At the r2SCAN+rVV10 level, SrYAuSe3 (space group P21/m) shows an energy of formation of -1.70 eV/atom.

At the HSE06 hybrid DFT level, CaPdBN (space group P4/nmm) shows an energy of formation of -1.00 eV/atom.

At the r2SCAN+rVV10 level, a configurationally random alloy of (As<sub>0.9</sub>Sb<sub>0.1</sub>)<sub>2</sub>Te<sub>3</sub> (space group R-3m) shows a mean nearest neighbour distances (As–Te) of 2.93 Å and a mean nearest neighbour distances (Sb–Te) of 3.05 Å.

At the r2SCAN+rVV10 level, NaCuSbTe<sub>3</sub> (space group P2<sub>1</sub>/m) shows a mean Bader basin volume (Na) of 10.4 Å³, a mean Bader basin volume (Cu) of 14.9 Å³, a mean Bader basin volume (Sb) of 23.5 Å³ and a mean Bader basin volume (Te) of 41.2 Å³.

According to r2SCAN meta-GGA, Mg<sub>2</sub>SnTa<sub>2</sub>O<sub>8</sub> (space group C2/c) has a nearest neighbours (Ta–O) of 1.84 Å, a nearest neighbours (Mg–O) of 1.99 Å and a nearest neighbours (Sn–O) of 2.41 Å.

At the r2SCAN with HSE06 band edges level, substitutional O on the Sb site in half-Heusler HfCoSb (at the allowed chemical potentials that minimize its formation energy) (remark: further charges may be stable) shows a formation energy with Fermi level in mid gap of 6.02 eV.

At the HSE06 hybrid DFT level, the Sn-vacancy pair (Sn<sub>In</sub>–Vac<sub>In</sub>) in InGaZnO<sub>4</sub> (IGZO) (space group P2/m) (ordered arrangement of the alloy atoms) (remark: the host may rearrange around v_In(0)) shows a binding energy (positive if they attract) (between neutral defects) of 1.99 eV.

According to r2SCAN+U, a (10-11) slab of huntite-type terbium iron borate (O termination above O and B, from the bulk band edges) (remark: 4f levels left out) has a surface electron affinity of 4.59 eV.

According to r2SCAN meta-GGA, HfV2SSe5 (space group P3m1) has a net moment of 0.24 μB/atom.

At the DFT (PBEsol) level, Ta2Nb3VC6 (space group P3m1) (remark: without LO-TO splitting) shows a top optical phonon of 687 cm-1.

At the r2SCAN meta-GGA level, Ni<sub>3</sub>AgCuGa<sub>3</sub> (space group Pmm2) (4 GPa) shows a computed band gap of 0.00 eV.

According to r2SCAN+rVV10 with HSE06 band edges, I-42d AgAlS2(101) on F-43m GaAs(110) has a valence offset (film less substrate) of -1.43 eV and a conduction offset (film less substrate) of 0.457 eV.

According to r2SCAN meta-GGA, a (10-10) slab of DyAgPb (space group P6<sub>3</sub>mc) (AgPb termination above 2 Dy) has a work function of 4.40 eV.

At the HSE06 hybrid DFT level, Na<sub>4</sub>TlRh<sub>3</sub>O<sub>8</sub> (space group R-3m) shows a computed band gap of 2.94 eV.

At the HSE06 hybrid DFT level, amorphous Si92Ti8 oxide (remark: a learned potential made the glass) shows a computed gap with tail states of 5.175 eV.

According to r2SCAN shifted to the HSE06 gap with spin–orbit coupling, Pb<sub>2</sub>ZnF<sub>6</sub> (space group P4<sub>2</sub>/ncm) has an onset of direct absorption at 1 per μm of 6.25 eV, a computed onset above band gap of 0.72 eV, an onset of direct absorption at 10 per μm of 6.53 eV, a direct absorption at 589 nm of 0.00 per μm and an efficiency of an ideal solar cell 0.5 μm thick by direct absorption of 0.0 %.